Computed values

compound & space group & case & functional & result & measured \\
\hline
monoclinic Ni3RhSi4 & Pm & - & r2SCAN, harmonic & ratio of the lowest phonon gap's upper edge to its lower (1 if there is no gap) by r2SCAN 1; zero-point energy by r2SCAN 47.3 meV per atom; vibrational entropy at 298 K by r2SCAN 192.0 J/(mol K) & - \\
orthorhombic Ga3LaO7Sr & Cmm2 & - & r2SCAN, harmonic & ratio of the lowest phonon gap's upper edge to its lower (1 if there is no gap) by r2SCAN 1.07; zero-point energy by r2SCAN 62.6 meV per atom; vibrational entropy at 298 K by r2SCAN 270 J/(mol K) & - \\
wurtzite ZnO & P63mc & - & r2SCAN, harmonic & ratio of the lowest phonon gap's upper edge to its lower (1 if there is no gap) by r2SCAN 1.41; zero-point energy by r2SCAN 59.2 meV per atom; vibrational entropy at 298 K by r2SCAN 44.0 J/(mol K) & standard entropy 44 J/(mol K) (hexagonal) \\
chalcopyrite AgAlS2 & - & - & r2SCAN, harmonic & ratio of the lowest phonon gap's upper edge to its lower (1 if there is no gap) by r2SCAN 1.16; zero-point energy by r2SCAN 42.8 meV per atom; vibrational entropy at 298 K by r2SCAN 124.8 J/(mol K) & - \\
trigonal O9Sr4Ta2 & P-3c1 & - & r2SCAN, harmonic & ratio of the lowest phonon gap's upper edge to its lower (1 if there is no gap) by r2SCAN 1.04; zero-point energy by r2SCAN 57.9 meV per atom; vibrational entropy at 298 K by r2SCAN 352 J/(mol K) & - \\
PtAs & P-3m1 & - & r2SCAN, harmonic & ratio of the lowest phonon gap's upper edge to its lower (1 if there is no gap) by r2SCAN 1.21; zero-point energy by r2SCAN 29.3 meV per atom; vibrational entropy at 298 K by r2SCAN 70.8 J/(mol K) & - \\
NaReO4 & I41/a & - & r2SCAN+rVV10, harmonic & ratio of the lowest phonon gap's upper edge to its lower (1 if there is no gap) by r2SCAN 1.12; zero-point energy by r2SCAN 69.5 meV per atom; vibrational entropy at 298 K by r2SCAN 143.4 J/(mol K) & standard entropy 151.5 J/(mol K) (298 K) \\
cubic Cu5Sn & F-43m & - & r2SCAN, harmonic & ratio of the lowest phonon gap's upper edge to its lower (1 if there is no gap) by r2SCAN 1.16; zero-point energy by r2SCAN 25.7 meV per atom; vibrational entropy at 298 K by r2SCAN 237.6 J/(mol K) & - \\
tetragonal Ag2BeS4Si & I-4 & - & r2SCAN+rVV10, harmonic & ratio of the lowest phonon gap's upper edge to its lower (1 if there is no gap) by r2SCAN 1.08; zero-point energy by r2SCAN 48.7 meV per atom; vibrational entropy at 298 K by r2SCAN 230.4 J/(mol K) & - \\
Pb3Y2Si3O12 & P63/m & element: Pb & r2SCAN, harmonic & ratio of the lowest phonon gap's upper edge to its lower (1 if there is no gap) by r2SCAN 1.15; zero-point energy by r2SCAN 72.8 meV per atom; vibrational entropy at 298 K by r2SCAN 438 J/(mol K); mean frequency of Pb's vibrations by r2SCAN 86 cm⁻¹; mean force constant of Pb by r2SCAN 128 N/m; root-mean-square displacement of Pb along one axis at 0 K by r2SCAN 0.0342 Å & - \\
K2NiF4-type Ca2O4Si & - & - & r2SCAN, harmonic & ratio of the lowest phonon gap's upper edge to its lower (1 if there is no gap) by r2SCAN 1; zero-point energy by r2SCAN 75.1 meV per atom; vibrational entropy at 298 K by r2SCAN 107.8 J/(mol K) & Ca2O4Si (beta, P21/c): standard entropy 127.74 J/(mol K) \\
trigonal B3NNa & P-3m1 & - & r2SCAN, harmonic & ratio of the lowest phonon gap's upper edge to its lower (1 if there is no gap) by r2SCAN 1.16; zero-point energy by r2SCAN 113.9 meV per atom; vibrational entropy at 298 K by r2SCAN 52.5 J/(mol K) & - \\
trigonal AgS2Sc & P-3m1 & element: Ag & r2SCAN+rVV10, harmonic & ratio of the lowest phonon gap's upper edge to its lower (1 if there is no gap) by r2SCAN 1; zero-point energy by r2SCAN 34.3 meV per atom; vibrational entropy at 298 K by r2SCAN 135.6 J/(mol K); mean frequency of Ag's vibrations by r2SCAN 59 cm⁻¹; mean force constant of Ag by r2SCAN 29 N/m; root-mean-square displacement of Ag along one axis at 0 K by r2SCAN 0.0562 Å & - \\
hexagonal Mo3Re3Tc2Zr4 & P-6m2 & - & r2SCAN, harmonic & ratio of the lowest phonon gap's upper edge to its lower (1 if there is no gap) by r2SCAN 1; zero-point energy by r2SCAN 28.7 meV per atom; vibrational entropy at 298 K by r2SCAN 413 J/(mol K) & - \\
trigonal Hf2SbSe6 & P-31m & - & r2SCAN+rVV10, harmonic & ratio of the lowest phonon gap's upper edge to its lower (1 if there is no gap) by r2SCAN 1; zero-point energy by r2SCAN 24.1 meV per atom; vibrational entropy at 298 K by r2SCAN 360.9 J/(mol K) & - \\
LuAP (AlLuO3) & - & - & r2SCAN, harmonic & ratio of the lowest phonon gap's upper edge to its lower (1 if there is no gap) by r2SCAN 1.2; zero-point energy by r2SCAN 74.8 meV per atom; vibrational entropy at 298 K by r2SCAN 82.0 J/(mol K) & - \\
HgBeS2 & I-42d & - & r2SCAN, harmonic & ratio of the lowest phonon gap's upper edge to its lower (1 if there is no gap) by r2SCAN 1.39; zero-point energy by r2SCAN 49.2 meV per atom; vibrational entropy at 298 K by r2SCAN 115.2 J/(mol K) & - \\
orthorhombic BaCsP & Pnma & element: Ba & r2SCAN, harmonic & ratio of the lowest phonon gap's upper edge to its lower (1 if there is no gap) by r2SCAN 1.37; zero-point energy by r2SCAN 18.2 meV per atom; vibrational entropy at 298 K by r2SCAN 145.8 J/(mol K); mean frequency of Ba's vibrations by r2SCAN 80 cm⁻¹; mean force constant of Ba by r2SCAN 61 N/m; root-mean-square displacement of Ba along one axis at 0 K by r2SCAN 0.0435 Å & - \\
tetragonal P3RbZn4 & P4/mmm & - & r2SCAN, harmonic & ratio of the lowest phonon gap's upper edge to its lower (1 if there is no gap) by r2SCAN 1; zero-point energy by r2SCAN 30.5 meV per atom; vibrational entropy at 298 K by r2SCAN 289.6 J/(mol K) & - \\
monoclinic AgBi3O6 & P2_1/c & - & r2SCAN, harmonic & ratio of the lowest phonon gap's upper edge to its lower (1 if there is no gap) by r2SCAN 1.04; zero-point energy by r2SCAN 46.1 meV per atom; vibrational entropy at 298 K by r2SCAN 299 J/(mol K) & - \\
NaCd2InTe4 & I-42m & - & r2SCAN+rVV10, harmonic & ratio of the lowest phonon gap's upper edge to its lower (1 if there is no gap) by r2SCAN 1.07; zero-point energy by r2SCAN 20.0 meV per atom; vibrational entropy at 298 K by r2SCAN 376.0 J/(mol K) & - \\
Sr2Ca2Sb2O & I4/mmm & - & r2SCAN, harmonic & ratio of the lowest phonon gap's upper edge to its lower (1 if there is no gap) by r2SCAN 1; zero-point energy by r2SCAN 28.6 meV per atom; vibrational entropy at 298 K by r2SCAN 254.1 J/(mol K) & - \\
rhombohedral AsInO3 & R3m & - & r2SCAN, harmonic & ratio of the lowest phonon gap's upper edge to its lower (1 if there is no gap) by r2SCAN 1.11; zero-point energy by r2SCAN 63.0 meV per atom; vibrational entropy at 298 K by r2SCAN 114.0 J/(mol K) & - \\
CaNiO3 & Cmcm & - & r2SCAN, harmonic & ratio of the lowest phonon gap's upper edge to its lower (1 if there is no gap) by r2SCAN 1; zero-point energy by r2SCAN 73.1 meV per atom; vibrational entropy at 298 K by r2SCAN 74.5 J/(mol K); harmonic heat capacity per volume at 298 K by r2SCAN 3.07 MJ/(m³·K) & - \\